DFT results

According to DFT-r2SCAN, tetragonal AuZr$_{2}$ (No. 139) has a unit cell volume of 126.8 Å³ and a number of atoms in the cell of 6.
According to DFT-PBEsol, tetragonal Sc$_{3}$SrZn$_{2}$ (No. 123) has a unit cell volume (Z = 1) of 138.4 Å³.
According to DFT-r2SCAN, cubic Na$_{2}$Pb$_{3}$ (No. 213) has a unit cell volume of 573.6 Å³ and a number of atoms in the cell of 20.
According to DFT-r2SCAN, orthorhombic N$_{2}$SnSr (No. 33) has a unit cell volume of 281.0 Å³ and a number of formula units Z of 4.